r²SCAN+U gives the calcium vanadium oxide CaV₃O₈ [C2/m, no. 12] a unit-cell volume of 319.2 Å³ and a number of formula units Z of 2. PBEsol gives AuHgS [Cmcm] a unit-cell volume (Z = 4) of 292.0 Å³ and a volume per atom of 24.34 Å³.